Calculated properties

formula & symmetry & method & bulk modulus [GPa] \\
\hline
N1 Nb1 Ta1 & P3m1 & r²SCAN & 269 \\